DFT results

compound	symmetry	case	functional	result	expt.
monoclinic Ba2AuGaN	P2_1/m, #11	-	r²SCAN+rVV10	E above hull 57 meV/atom; E_coh per atom 3.91 eV per atom; D(EF) 0.40 per eV per atom; unrenormalised electronic heat capacity coefficient 4.70 mJ/(mol K²); crystallographic density Dx 7.03 g/cc; energy of formation including the spin-orbit interaction -0.693 eV per atom	-
orthorhombic CaAg3Sb2	Immm, #71	-	r2SCAN	E above hull 86 meV/atom; E_coh per atom 2.95 eV per atom; D(EF) 0.14 per eV per atom; unrenormalised electronic heat capacity coefficient 2.04 mJ/(mol K²); crystallographic density Dx 7.14 g/cc; energy of formation including the spin-orbit interaction -0.316 eV per atom	-
Ta2Nb2Tc	I4/mmm	-	r2SCAN	E above hull 16 meV/atom; E_coh per atom 7.26 eV per atom; D(EF) 0.72 per eV per atom; unrenormalised electronic heat capacity coefficient 8.45 mJ/(mol K²); crystallographic density Dx 12.53 g/cc; energy of formation including the spin-orbit interaction -0.255 eV per atom	-
monoclinic Ca5Ni2	C2/c, #15	-	r2SCAN	E above hull 59 meV/atom; E_coh per atom 2.83 eV per atom; D(EF) 0.59 per eV per atom; unrenormalised electronic heat capacity coefficient 9.80 mJ/(mol K²); crystallographic density Dx 2.63 g/cc	-
tetragonal V2Ir9Cu	P4/mmm, #123	-	r2SCAN	E above hull 46 meV/atom; E_coh per atom 6.77 eV per atom; D(EF) 0.67 per eV per atom; unrenormalised electronic heat capacity coefficient 18.8 mJ/(mol K²); crystallographic density Dx 19.01 g/cc; energy of formation including the spin-orbit interaction -0.323 eV per atom	-
hexagonal CaRh3Ga2	P6/mmm, #191	-	PBEsol+DMFT	Sommerfeld coefficient 7.956 mJ/(mol K²)	-
tetragonal Sr2Ag2Au4Al	I4/mmm, #139	-	r2SCAN	E above hull 94 meV/atom; E_coh per atom 3.46 eV per atom; D(EF) 0.31 per eV per atom; unrenormalised electronic heat capacity coefficient 6.66 mJ/(mol K²); crystallographic density Dx 9.93 g/cc; energy of formation including the spin-orbit interaction -0.496 eV per atom	-
Sr2Mn2Si2C	C2/m	-	r2SCAN	E above hull 98 meV/atom; E_coh per atom 4.16 eV per atom; D(EF) 0.19 per eV per atom; unrenormalised electronic heat capacity coefficient 3.08 mJ/(mol K²); crystallographic density Dx 4.36 g/cc	-
rhombohedral AgTaI6	R-3, #148	element: Ag	r²SCAN+rVV10, harmonic	upper-to-lower edge frequency ratio of the lowest phonon band gap (r2SCAN, 1 if no gap) 1.08; r2SCAN-calculated energy of zero-point motion 15.6 meV/atom; vibrational entropy S_vib at 298 K (r2SCAN) 412.0 J/(mol K); average vibrational frequency of Ag (r2SCAN) 55 cm⁻¹; mean force constant of Ag (r2SCAN) 24 N/m; square root of the one-axis MSD of silver atoms at 0 K calculated with the r²SCAN functional 0.0606 Å	-
CaCuF5	C2/c	-	r2SCAN	entropy of lattice vibrations at 50 K 15.4 J/(mol K); entropy of lattice vibrations at 100 K 49.0 J/(mol K); entropy of lattice vibrations at 200 K 116.9 J/(mol K); entropy of lattice vibrations at 298 K 171.5 J/(mol K); entropy of lattice vibrations at 600 K 282.1 J/(mol K); entropy of lattice vibrations at 1000 K 368.9 J/(mol K)	-
α-MoO3	Pnma	-	r²SCAN+rVV10	static-lattice bulk modulus 41 GPa; heat capacity at constant pressure (T = 300 K) 72.8 J/(mol K); mass-specific heat capacity at 300 K 0.506 kJ/(kg K)	heat capacity 17.92 cal/(mol K) (298 K)
tetragonal Al2CS	I-42d, #122	-	r2SCAN	Cv(50 K) 4.8 J/(mol K); Cv(100 K) 23.6 J/(mol K); Cv(200 K) 55.2 J/(mol K); Cv(298 K) 72.4 J/(mol K); Cv(600 K) 90.8 J/(mol K); Cv(1000 K) 96.4 J/(mol K)	-
monoclinic BaB2S4	P2_1/c, #14	-	r2SCAN	Cv(50 K) 30.8 J/(mol K); Cv(100 K) 65.1 J/(mol K); Cv(200 K) 109.9 J/(mol K); Cv(298 K) 135.1 J/(mol K); Cv(600 K) 161.7 J/(mol K); Cv(1000 K) 170.1 J/(mol K)	-
Sc3Te2S2	C2/m	-	r2SCAN	E above hull 51 meV/atom; E_coh per atom 5.01 eV per atom; D(EF) 0.30 per eV per atom; unrenormalised electronic heat capacity coefficient 4.90 mJ/(mol K²); crystallographic density Dx 4.52 g/cc; energy of formation including the spin-orbit interaction -1.790 eV per atom	-
MgNi2RhC	P4/mmm	-	r2SCAN	E above hull 35 meV/atom; E_coh per atom 4.99 eV per atom; D(EF) 0.58 per eV per atom; unrenormalised electronic heat capacity coefficient 6.85 mJ/(mol K²); crystallographic density Dx 7.34 g/cc	-
tetragonal GdZnSn2	P4/nmm, #129	-	r2SCAN	Cv(50 K) 50.8 J/(mol K); Cv(100 K) 81.6 J/(mol K); Cv(200 K) 94.8 J/(mol K); Cv(298 K) 97.2 J/(mol K); Cv(600 K) 99.2 J/(mol K); Cv(1000 K) 99.6 J/(mol K)	-
B19 TiPt	Pmma	-	PBEsol+DMFT	Sommerfeld coefficient 5.732 mJ/(mol K²)	-
triclinic copper zirconate (CuZrO3)	P-1, #2	-	PET-OMat, harmonic, at constant volume, on a structure that the potential relaxed and DFT didn't	constant-volume heat capacity CV at 298 K (MLIP, harmonic approximation) 98.5 J/(mol K)	-
monoclinic W2VS5Te	Cm, #8	-	PBEsol+DMFT	Sommerfeld coefficient 16.290 mJ/(mol K²)	-
trigonal Sr3CrSb2O9	P-3m1, #164	-	r²SCAN+U	E above hull 93 meV/atom; D(EF) 0.07 per eV per atom; unrenormalised electronic heat capacity coefficient 2.7 mJ/(mol K²); crystallographic density Dx 5.98 g/cc; energy of formation including the spin-orbit interaction -2.451 eV per atom	-
tetragonal Li4Pt	I4/m, #87	-	r2SCAN	E above hull 12 meV/atom; E_coh per atom 2.75 eV per atom; D(EF) 0.25 per eV per atom; unrenormalised electronic heat capacity coefficient 3.00 mJ/(mol K²); crystallographic density Dx 5.07 g/cc; energy of formation including the spin-orbit interaction -0.328 eV per atom	-
trigonal LiMg3Rh2	P-3m1, #164	-	r2SCAN	E above hull 22 meV/atom; E_coh per atom 3.33 eV per atom; D(EF) 0.32 per eV per atom; unrenormalised electronic heat capacity coefficient 4.50 mJ/(mol K²); crystallographic density Dx 5.11 g/cc	-
CaAg2Se2	P-3m1	-	r2SCAN	lowest zone-centre optic mode frequency (negative when imaginary) 66.47 cm⁻¹; orientation-averaged linear thermal expansion coefficient αL(300 K) 19.27 ppm/°C; linear thermal expansivity normal to the c-axis at 300 K 21.58 ppm/°C; αc at 300 K 14.63 ppm/°C; Grüneisen constant γ at 300 K 1.900; Cp (300 K) 125.20 J/(mol K)	-
monoclinic Tl2Sr3I8	C2/m, #12	-	r²SCAN+rVV10	entropy of lattice vibrations at 50 K 222 J/(mol K); entropy of lattice vibrations at 100 K 407 J/(mol K); entropy of lattice vibrations at 200 K 620 J/(mol K); entropy of lattice vibrations at 298 K 746 J/(mol K); entropy of lattice vibrations at 600 K 972 J/(mol K); entropy of lattice vibrations at 1000 K 1138 J/(mol K)	-
orthorhombic germanous oxide (GeO)	P2_12_12_1, #19	-	r2SCAN	Cv(50 K) 9.4 J/(mol K); Cv(100 K) 20.6 J/(mol K); Cv(200 K) 34.6 J/(mol K); Cv(298 K) 41.2 J/(mol K); Cv(600 K) 47.4 J/(mol K); Cv(1000 K) 49.0 J/(mol K)	-
cubic Mg2RhAg	Fm-3m, #225	-	r2SCAN	E above hull 22 meV/atom; E_coh per atom 3.29 eV per atom; D(EF) 0.37 per eV per atom; unrenormalised electronic heat capacity coefficient 3.48 mJ/(mol K²); crystallographic density Dx 6.70 g/cc	-
rhombohedral Ca2Ni6SnC	R-3m, #166	+2.4% biaxial strain in the (0001) plane	PBEsol+DMFT	Sommerfeld coefficient 20.47 mJ/(mol K²)	-
hexagonal TiTa3B8	P6/mmm, #191	-	r2SCAN	E above hull 39 meV/atom; E_coh per atom 7.31 eV per atom; D(EF) 0.25 per eV per atom; unrenormalised electronic heat capacity coefficient 7.2 mJ/(mol K²); crystallographic density Dx 10.46 g/cc; energy of formation including the spin-orbit interaction -0.800 eV per atom	-
orthorhombic Ba2CaRh	Immm, #71	-	PBEsol+DMFT at 600 K with a fixed double counting	magnetic-ion character at the poorer band edge in DMFT, set to 0 if gapless or if a wide band determines the gap 0.00 %; electronic heat capacity coefficient by DMFT 8.20 mJ/(mol K²)	-
tetragonal LaBi2O4Cl	P4/mmm, #123	-	r²SCAN, harmonic	upper-to-lower edge frequency ratio of the lowest phonon band gap (r2SCAN, 1 if no gap) 1; r2SCAN-calculated energy of zero-point motion 45.0 meV/atom; vibrational entropy S_vib at 298 K (r2SCAN) 229.6 J/(mol K)	-
ZrNiSi2	Cmcm	-	r²SCAN, quasi-harmonic to first order, at constant pressure, with the electrons' part, if any	constant-pressure heat capacity Cp at 300 K computed with the r2SCAN functional 88.0 J/(mol K)	-
monoclinic Y5Zn	C2/m, #12	-	r2SCAN	E above hull 53 meV/atom; E_coh per atom 3.76 eV per atom; D(EF) 1.05 per eV per atom; unrenormalised electronic heat capacity coefficient 14.82 mJ/(mol K²); crystallographic density Dx 4.70 g/cc	-